Simulation summary

| crystal | symmetry | method | remark | result |
|---|---|---|---|---|
| rhombohedral Hf₄O₁₅Pb₅Zr | R-3 | r2SCAN | - | net moment 0.00 μB/formula unit |
| AgCo8S8 | Fm-3m | PBEsol | - | total magnetic moment 0.00 μB/formula unit |
| orthorhombic Hf₂O₈RuTi | C222 | PBEsol | another spin order may be lower | magnetic moment per formula unit 2.00 μB |
| rhombohedral NpO₃ | R-3m | r2SCAN | - | M_tot per f.u. 0.00 μ_B |